- Bi2In3O8 [C2/m]: r2SCAN magnetic moment 0.05 μB/atom
- Sc3Mn2Zn [P4/mmm]: PBEsol+SOC magnetic moment 0.57 μB/atom